| compound | space group | system | method | result |
|---|---|---|---|---|
| Pt9CuSn2 | P4/mmm | Au replacing Pt (site 4 of 4), site fraction 1/18 | HSEsol | density of states N(E) averaged over approximately EF ± 0.4 eV 0.496 states/eV per atom |
| Cu9AlIn2 | Immm | - | HSE06 | density of states N(E) averaged over approximately EF ± 0.4 eV 0.207 states/eV per atom |
| ordered Zr0.5Ti0.5Te3 | P-1 | - | BEEF-vdW | density of states N(E) averaged over approximately EF ± 0.4 eV 0.350 states/eV per atom |
| Zr2TaSnSe8 | - | sheet | MS-B86bl | density of states N(E) averaged over approximately EF ± 0.4 eV 0.229 states/eV per atom |
| VCoNi3Si7 | Amm2 | Sb replacing Si (site 3 of 5), site fraction 1/14 | PBEsol | density of states N(E) averaged over approximately EF ± 0.4 eV 0.445 states/eV per atom |
| Co4Ni4N | I4/mmm | 1/1 superlattice | SOGGA | density of states N(E) averaged over approximately EF ± 0.4 eV 1.331 states/eV per atom; electron spin polarization in an energy window around EF -58.54 %; maximum atom-resolved spin moment 1.253 μB |
| WRh3 | P63/mmc | Lu substituting for W, 1 in 6 | r²SCAN | density of states N(E) averaged over approximately EF ± 0.4 eV 0.658 states/eV per atom |
| MnNi | Pmmn | - | HSE06 | density of states N(E) averaged over approximately EF ± 0.4 eV 0.908 states/eV per atom; maximum zone-centre vibrational frequency of the computational cell 333.2 cm-1 |